Computed values

formula & space group & theory & remark & result \\
\hline
AlCuAgPt & P4$_{2}$/mmc, tetragonal & optB88-vdW & - & volume of the unit cell (8 atoms) 118.3 Å³ \\
AlGaO$_{3}$ & R3m, rhombohedral & MACE-MPA-0 (machine-learned potential) & - & conventional cell volume (hexagonal axes) 147.2 Å³; number of formula units Z 3 \\
WZrSe$_{2}$Te$_{2}$ & P2/m, monoclinic & PBE & - & cell volume V (6 atoms) 163.1 Å³ \\
Pd15Te4 & P213 & r2SCAN & - & unit cell volume 1262 Å³; number of atoms in the cell 76; volume per atom 16.60 Å³ \\
CuCo$_{4}$Ru$_{3}$ & Cm, monoclinic & PBEsol & - & volume of the unit cell 187.9 Å³; number of atoms in the cell 16 \\
BiAu$_{2}$Pd$_{3}$ & P$\bar{3}$m1, trigonal & r2SCAN & - & unit cell volume 105.0 Å³; number of formula units Z 1 \\
MgSr & Pm$\bar{3}$m, cubic & PBEsol & - & unit-cell volume 70.53 Å³; number of atoms in the cell 2 \\
ordered Al$_{0.125}$In$_{0.125}$Ga$_{0.75}$As & I$\bar{4}$2m, tetragonal & LDA & - & conventional cell volume (32 atoms) 728.1 Å³ \\
InKS$_{2}$ & C2/c, monoclinic & r2SCAN & - & cell volume (Z = 16) 1818 Å³; volume per atom 28.40 Å³ \\
Lu3Sc5S & P-62m & r2SCAN & - & cell volume 216.7 Å³; number of formula units Z 1 \\
potassium magnesium carbonate (K$_{2}$Mg(CO$_{3}$)$_{2}$) & R$\bar{3}$m, rhombohedral & RPBE & - & unit cell volume (hexagonal axes) 452.4 Å³; number of atoms in the cell 33 \\
HfSiC$_{2}$ & P3m1, trigonal & RPBE & - & unit cell volume (Z = 3) 161.7 Å³ \\
V$_{4}$NbZr & F$\bar{4}$3m, cubic & vdW-DF3-opt2 & - & cell volume (Z = 4) 371.4 Å³ \\
MnCoBO$_{5}$ & P6$_{3}$mc, hexagonal & r2SCAN+U & - & cell volume 149.3 Å³; number of atoms in the cell 16 \\
Ru$_{4}$V$_{3}$Sc & P4/mmm, tetragonal & PBEsol & - & conventional cell volume 109.6 Å³; number of formula units Z 1; volume per atom 13.70 Å³ \\
MgSrH$_{4}$ & Cmc2$_{1}$, orthorhombic & r2SCAN+rVV10 & - & unit cell volume (24 atoms) 293.5 Å³ \\
AlMgPd$_{2}$ & P4/mmm, tetragonal & LAK & - & cell volume (Z = 1) 61.86 Å³; volume per atom 15.46 Å³ \\
In$_{4}$N$_{3}$Sb & Pmm2, orthorhombic & PET-MAD-S 1.6 (machine-learned potential) & - & conventional cell volume 152.0 Å³; number of formula units Z 1 \\
AgRu$_{5}$W$_{2}$ & Amm2, orthorhombic & PBEsol & - & unit-cell volume 226.4 Å³; number of formula units Z 2 \\
Sb$_{4}$SeTe$_{5}$ & P1, triclinic & PBE+D3(BJ) & doubtful: it relaxed to a cell whose proportions differ from the given one's by over 8% & cell volume 306.1 Å³; number of formula units Z 1 \\
SbRh$_{3}$ & Pm$\bar{3}$m, cubic & r2SCAN & - & unit cell volume (4 atoms) 60.52 Å³ \\
Ge$_{5}$C & P3m1, trigonal & GFN1-xTB (tight binding) & - & conventional cell volume 123.7 Å³; number of formula units Z 1 \\
Pb$_{2}$Ag$_{2}$Se$_{3}$ & C2/m, monoclinic & BLYP & doubtful: it relaxed to a cell whose proportions differ from the given one's by over 8% & unit cell volume (14 atoms) 441.2 Å³; volume per atom 31.52 Å³ \\
Ti$_{2}$CSi & Pmmn, orthorhombic & r2SCAN & - & cell volume V (8 atoms) 106.0 Å³ \\
AlCs$_{2}$Cl$_{5}$ & I4mm, tetragonal & r2SCAN+D4 & - & volume of the unit cell (Z = 2) 539.4 Å³ \\
SnCuCo$_{2}$Ge & Pmma, orthorhombic & PBEsol & - & unit-cell volume 136.7 Å³; number of atoms in the cell 10 \\
HfZr3CN2 & Imm2 & r2SCAN & - & volume of the unit cell (14 atoms) 196.4 Å³; volume per atom 14.03 Å³ \\
CSe2 & P42/mnm & PBEsol+D3 & doubtful: it relaxed to a cell whose proportions differ from the given one's by over 8% & volume of the unit cell (6 atoms) 166.7 Å³ \\
GaPt$_{2}$Si$_{2}$ & P6$_{3}$/mmc, hexagonal & r2SCAN & - & unit-cell volume 162.8 Å³; number of atoms in the cell 10; volume per atom 16.28 Å³ \\
ζ′-SnAu$_{5}$ & - & PBEsol & - & conventional cell volume (hexagonal axes, Z = 3) 321.8 Å³ \\
WKRbO$_{4}$ & C2/m, monoclinic & r2SCAN & - & unit cell volume 541.5 Å³; number of formula units Z 4; volume per atom 19.34 Å³ \\
Zn$_{2}$Pb$_{3}$Se$_{2}$Te$_{3}$ & R3m, rhombohedral & PET-OMat-S (machine-learned potential) & - & cell volume V (hexagonal axes, Z = 3) 1083 Å³; volume per atom 36.10 Å³ \\